Formula & Symmetry & System & Method & Remark & Result \\
\hline
schafarzikite-type MgSb$_{2}$O$_{4}$ & - & Pm$_{Sb}$, in the growth environment that most promotes this defect & r2SCAN with HSE06 band edges & further charges may be stable & formation energy (charge 0, Fermi level at VBM) 1.68 eV; formation energy (charge -1, Fermi level at VBM) 5.28 eV \\
half-Heusler YPdSb & - & N$_{Sb}$, in the growth environment that most promotes this defect & r2SCAN with HSE06 band edges & - & formation energy (charge 0, Fermi level at VBM) 4.20 eV; formation energy (charge -1, Fermi level at VBM) 4.31 eV; formation energy (charge -2, Fermi level at VBM) 4.83 eV \\
CaAgSb & Pnma & C$_{Sb}$, in the growth environment that most promotes this defect & r2SCAN with HSE06 band edges & - & formation energy (charge 0, Fermi level at VBM) 3.24 eV; formation energy (charge -1, Fermi level at VBM) 3.24 eV \\
devitrite (Na$_{2}$Ca$_{3}$Si$_{6}$O$_{16}$) & - & Mg$_{Na}$, Wyckoff 2i, x = 0.1, y = 0.37, z = 0.02, growth conditions giving the defect its lowest formation energy & r2SCAN with HSE06 band edges & further charges may be stable & formation energy (charge +1, Fermi level at VBM) -3.54 eV; formation energy (charge -1, Fermi level at VBM) 7.66 eV \\
SrTiO3 & R-3c & Co on Ti's site, in the growth that favours it most & r2SCAN with HSE06 band edges & further charges may be stable; By its imaginary polar vibration the perfect crystal would distort at 0 K, and these numbers are for the undistorted form & formation energy (charge -3, Fermi level at VBM) 7.50 eV \\
Cu$_{2}$CdGeTe$_{2}$S$_{2}$ & C2 & N$_{Te}$, in the growth environment that most promotes this defect & r2SCAN with HSE06 band edges & - & formation energy (charge 0, Fermi level at VBM) 3.48 eV; formation energy (charge -1, Fermi level at VBM) 3.52 eV \\
tetragonal LiBO$_{2}$ & - & Cl$_{O}$, in the growth environment that most promotes this defect & r2SCAN with HSE06 band edges & - & formation energy (charge 0, Fermi level at VBM) 6.43 eV; formation energy (charge -1, Fermi level at VBM) 13.01 eV \\
CsCuS$_{4}$ & P2$_{1}$2$_{1}$2$_{1}$ & H$_{i}$, in the growth environment that most promotes this defect & r2SCAN+rVV10 with HSE06 band edges & - & formation energy (charge +1, Fermi level at VBM) 0.51 eV; formation energy (charge 0, Fermi level at VBM) 1.12 eV; formation energy (charge -1, Fermi level at VBM) 2.35 eV \\